With r²SCAN, we obtain for RuCuTi2 [Fm-3m] a softest optical mode frequency at q = 0 (negative if unstable) of 145.9 cm^-1, an isotropically averaged linear thermal expansion coefficient (TEC) at 300 K of 9.044 ×10⁻⁶ K⁻¹, a Grüneisen parameter at 300 K of 1.832, a constant-pressure heat capacity (Cp) at 300 K of 96.52 J/(mol K) and an absolute entropy at 298.15 K of 126.76 J/(mol K). Calculations on Hf4In3 [P6/mmm, No. 191] with r²SCAN yield an E above hull of 22 meV atom⁻¹, an energy of cohesion of 4.88 eV per atom, a density of states at the Fermi level of 0.28 per eV per atom, an unenhanced Sommerfeld coefficient γ of 4.62 mJ/(mol K²), a mass per unit volume of 11.67 g cm⁻³ and a spin-orbit-corrected formation energy per atom of -0.222 eV per atom. Calculations on Ti2Mn2CoIrGe2 [P-4m2] with r²SCAN yield an E above hull of 171 meV atom⁻¹, an energy of cohesion of 4.83 eV per atom, a density of states at the Fermi level of 0.02 per eV per atom, an unenhanced Sommerfeld coefficient γ of 0.40 mJ/(mol K²), a mass per unit volume of 9.86 g cm⁻³ and a spin-orbit-corrected formation energy per atom of -0.399 eV per atom. With r²SCAN, we obtain for MoCr2Rh5 [I4/mmm] an E above hull of 100 meV atom⁻¹, an energy of cohesion of 5.08 eV per atom, a density of states at the Fermi level of 0.89 per eV per atom, an unenhanced Sommerfeld coefficient γ of 16.80 mJ/(mol K²) and a mass per unit volume of 10.76 g cm⁻³. Calculations on Mn4PdNi [Amm2, No. 38] with PBEsol+DMFT yield a γ of 27.822 mJ/(mol K²). Calculations on Mo2FeB2 [P4/mbm] with r²SCAN yield an isochoric heat capacity C_V at T = 50 K of 8.0 J/(mol K), an isochoric heat capacity C_V at T = 100 K of 36.0 J/(mol K), an isochoric heat capacity C_V at T = 200 K of 75.5 J/(mol K), an isochoric heat capacity C_V at T = 298 K of 96.0 J/(mol K), an isochoric heat capacity C_V at T = 600 K of 116.0 J/(mol K) and an isochoric heat capacity C_V at T = 1000 K of 121.5 J/(mol K). Calculations on Sc2PtZn [Fm-3m, No. 225] with r²SCAN, harmonic yield a r2SCAN ratio of the top to the bottom of the first phonon gap (1 if gapless) of 1.08, a zero-point energy (r2SCAN) of 27.2 meV atom⁻¹ and a harmonic vibrational entropy at 298 K from r2SCAN of 153.6 J/(mol K). Calculations on FeNi2Zn [P4/mmm] with r²SCAN yield an E above hull of 27 meV atom⁻¹, an energy of cohesion of 4.01 eV per atom, a density of states at the Fermi level of 0.50 per eV per atom, an unenhanced Sommerfeld coefficient γ of 4.68 mJ/(mol K²) and a mass per unit volume of 8.67 g cm⁻³. Calculations on ScZr2Sn [Cmcm] with r²SCAN yield an E above hull of 10 meV atom⁻¹, an energy of cohesion of 5.13 eV per atom, a density of states at the Fermi level of 0.43 per eV per atom, an unenhanced Sommerfeld coefficient γ of 4.08 mJ/(mol K²), a mass per unit volume of 6.03 g cm⁻³ and a spin-orbit-corrected formation energy per atom of -0.461 eV per atom. Calculations on TaAg2Au8 [Immm, No. 71] with r²SCAN yield an E above hull of 98 meV atom⁻¹, an energy of cohesion of 3.71 eV per atom, a density of states at the Fermi level of 0.39 per eV per atom, an unenhanced Sommerfeld coefficient γ of 10.1 mJ/(mol K²), a mass per unit volume of 16.21 g cm⁻³ and a spin-orbit-corrected formation energy per atom of 0.014 eV per atom. With r²SCAN+U+rVV10, we obtain for Rb3AgMn2Br9 [P-3m1, No. 164] an E above hull of 18 meV atom⁻¹, a density of states at the Fermi level of 0.13 per eV per atom, an unenhanced Sommerfeld coefficient γ of 4.5 mJ/(mol K²) and a mass per unit volume of 4.39 g cm⁻³. Calculations on ScPtP [P-6m2, No. 187] with r²SCAN yield an E above hull of 18 meV atom⁻¹, an energy of cohesion of 5.70 eV per atom, a density of states at the Fermi level of 0.37 per eV per atom, an unenhanced Sommerfeld coefficient γ of 2.64 mJ/(mol K²), a mass per unit volume of 8.84 g cm⁻³ and a spin-orbit-corrected formation energy per atom of -1.329 eV per atom. With r²SCAN, we obtain for Cu3AsS4 [P-43m, No. 215] an E above hull of 37 meV atom⁻¹, an energy of cohesion of 3.57 eV per atom, a density of states at the Fermi level of 0.24 per eV per atom, an unenhanced Sommerfeld coefficient γ of 4.56 mJ/(mol K²) and a mass per unit volume of 4.50 g cm⁻³. Measurements on Cu3AsS4 (enargite, Pmn21) find a density of 4.45 g/cm³. With r²SCAN, we obtain for RhCu [R-3m, No. 166] an E above hull of 62 meV atom⁻¹, an energy of cohesion of 4.61 eV per atom, a density of states at the Fermi level of 1.13 per eV per atom, an unenhanced Sommerfeld coefficient γ of 5.34 mJ/(mol K²) and a mass per unit volume of 10.78 g cm⁻³. Calculations on Sr2Ir3Ge5 [Ibam] with r²SCAN yield an E above hull of 40 meV atom⁻¹, an energy of cohesion of 5.04 eV per atom, a density of states at the Fermi level of 0.37 per eV per atom, an unenhanced Sommerfeld coefficient γ of 8.8 mJ/(mol K²), a mass per unit volume of 9.76 g cm⁻³ and a spin-orbit-corrected formation energy per atom of -0.598 eV per atom. Calculations on Y2SeS2 [Immm] with r²SCAN+rVV10 yield an isochoric heat capacity C_V at T = 50 K of 33.5 J/(mol K), an isochoric heat capacity C_V at T = 100 K of 74.0 J/(mol K), an isochoric heat capacity C_V at T = 200 K of 106.5 J/(mol K), an isochoric heat capacity C_V at T = 298 K of 116.0 J/(mol K), an isochoric heat capacity C_V at T = 600 K of 122.5 J/(mol K) and an isochoric heat capacity C_V at T = 1000 K of 124.0 J/(mol K).